Computed values

* Y2RuB6 in Pbam: r2SCAN meta-GGA imaginary part of the interband dielectric function at 0.5 eV 11, imaginary part of the interband dielectric function at 0.75 eV 6.9, imaginary part of the interband dielectric function at 1 eV 12, imaginary part of the interband dielectric function at 1.25 eV 12, imaginary part of the interband dielectric function at 1.5 eV 16, imaginary part of the interband dielectric function at 2 eV 18
* orthorhombic Zr3Pd3Zn2Al in No. 38: r2SCAN meta-GGA density of electronic states at εF 0.63 per eV per atom
* orthorhombic Ag2GeTe3 in No. 44: r2SCAN+rVV10 average net Bader charge per Ag atom 0.12 e, average net Bader charge per Ge atom 0.44 e, average net Bader charge per Te atom -0.23 e
* Tm(SeO3)Cl in Pnma: r2SCAN meta-GGA electron effective mass 3.80 m₀
* rhombohedral Tl3LuCd4Zn6Mn2Sc2S18 in No. 166: r2SCAN meta-GGA volume per atom 22 A^3/atom
* Pd4Au3Zn2 in C2/m: r2SCAN meta-GGA zinc electric field gradient (Vzz) 1.50 ×10²¹ V/m², asymmetry parameter of the electric field gradient at Zn 0.10, magnitude of e²qQ/h at the Zn site 4.42 MHz, Zn NQR frequency ν_NQR (highest line) 1.32 MHz
* rhombohedral CrP2Se6 in No. 146, -3% biaxial strain in the (0001) plane: GAM electronic DOS in a window of about ±0.2 eV centered on the Fermi energy 0.523 states/eV per atom, spin polarization ratio near the Fermi energy 61.80 %, maximum local spin moment 3.088 μB
* monoclinic SrEu2NpO6 in No. 12: r2SCAN meta-GGA volume per atom 16 A^3/atom
* orthorhombic KNpTaO6 in No. 74: r2SCAN+U heat of formation -2.9 eV/atom
* KAgHgS2 in C2/m, +3% biaxial strain in the (010) plane: HSE06 hybrid DFT calculated E_gap 1.2 eV
* orthorhombic IrPtSi2 in No. 26: r2SCAN+rVV10 electronic DOS in a window of about ±0.2 eV centered on the Fermi energy 0.131 states/eV per atom
* monoclinic Li2PuGeSe4 in No. 10: r2SCAN meta-GGA effective hole mass along a direction tilted 2° from the c axis 0.68 m₀, mh* (∥ b) 0.76 m₀, hole eff. mass (2° from bc-plane normal) 1.6 m₀
* trigonal Al2Ga2N3As in No. 156: HSE06 hybrid DFT electronic DOS in a window of about ±0.2 eV centered on the Fermi energy 0.046 states/eV per atom
* triclinic As2Te2S in No. 2, at 600 K: r2SCAN+rVV10 cutoff frequency for 50% of the phonon heat transport in 100 nm grains 25 1/cm, cutoff frequency for 90% of the phonon heat transport in 100 nm grains 76 1/cm
* trigonal YGaBr in No. 164: r2SCAN+rVV10 L* value 73, a* (CIELAB colour) 1, CIELAB b* 13, C* (CIELAB color) 13
* CsIn2Br3 in Pmc21: r2SCAN+rVV10 compression modulus 17 GPa
* orthorhombic SrSc2S4 in No. 62, at 300 K: r2SCAN meta-GGA median vg of heat-carrying phonons along the κ_max direction 2.0 km s⁻¹, κ-weighted median phonon lifetime for transport along the most conductive direction 5.1 ps
* trigonal LaGaBr in No. 164: r2SCAN+rVV10 distance between nearest gallium atoms 2.56 Å, minimum lanthanum–bromine bond distance d_min 3.08 Å, minimum lanthanum–gallium bond distance d_min 3.08 Å
* triclinic Cu3(PO4)2 in No. 2: r2SCAN meta-GGA compression modulus 76 GPa
* tetragonal TiCu4Al3 in No. 123: PET-OMat-S (machine-learned potential) (remark: doubtful: it relaxed to a cell whose proportions differ from the given one's by over 8%; without LO-TO splitting) maximum zone-center phonon frequency (no LO-TO splitting) 313 1/cm
* rhombohedral PdAu in No. 166: TPSS electronic DOS in a window of about ±0.2 eV centered on the Fermi energy 0.681 states/eV per atom, average Fermi velocity 4.945 10⁵ m/s
* trigonal PdAs2O6 in No. 162, -0.5% biaxial strain in the (10-10) plane: LAK electronic DOS in a window of about ±0.2 eV centered on the Fermi energy 0.449 states/eV per atom
* monoclinic Cu6Sn5(110)/orthorhombic Cu3Ge(001) interface: r2SCAN+rVV10 ideal work of separation (W_sep) 1.99 J m⁻², shortest interatomic distance across the interface 2.40 Å, work function of Cu6Sn5 minus that of Cu3Ge -0.15 eV
* BaYGa in Cmcm: r2SCAN+rVV10 exfoliation energy 41.8 meV/Å^2, energy of exfoliation 123 meV/atom, monolayer DOS at EF 0.86 per eV per atom, work function of the layer 2.30 eV, net moment μ_net of the free-standing layer 0.38 μB per formula unit
* tetragonal ordered Ga0.5Al0.5N in No. 122: r2SCAN meta-GGA total magnetic moment per atom 0.0 μ_B/atom
* orthorhombic Ba4TbSbO8 in No. 65: r2SCAN shifted to the HSE06 gap na(589 nm) 1.93, refractive index n along [010] at λ = 589 nm 1.97, index of refraction for c-polarized light (589 nm) 1.93
* orthorhombic La3IrSn in No. 62: r2SCAN meta-GGA Fermi-level DOS projected onto La 5d orbitals (per eV per La atom) 0.75, Fermi-level DOS projected onto La 4f orbitals (per eV per La atom) 0.070, Fermi-level DOS projected onto Ir 5d orbitals (per eV per Ir atom) 0.12, Fermi-level DOS projected onto Sn 5s orbitals (per eV per Sn atom) 0.018, Fermi-level DOS projected onto Sn 5p orbitals (per eV per Sn atom) 0.34
* rhombohedral AlSiSe in No. 166: r2SCAN+rVV10 heat of formation -0.6 eV/atom
* K2Ag4S3 in C2/m, Sr on Ag's site, site 4i at 0.48 0 0.87: r2SCAN with HSE06 band edges trap level Et − Ev (+/0) 0.86 eV, trap depth Ec − Et (+/0) 0.02 eV
* monoclinic NaAgFeBr4 in No. 10: DFT (PBEsol) electronic DOS in a window of about ±0.4 eV centered on the Fermi energy 0.466 states/eV per atom, spin polarization ratio near the Fermi energy -99.94 %, VRH shear modulus G 9.67 GPa, polycrystalline Young's modulus (Hill) 25.51 GPa, highest phonon frequency at q = 0 for the cell used in the calculation 189.1 1/cm, maximum local spin moment 3.504 μB
* sinoite (Si2ON2): HSE06 hybrid DFT calculated smallest valence-to-conduction band separation at the same k-point 6.61 eV, calculated Eg^SOC 6.61 eV
* orthorhombic TaMo2B4 in No. 71: r2SCAN meta-GGA L* value 84, a* (CIELAB colour) 1, CIELAB b* 11, C* (CIELAB color) 11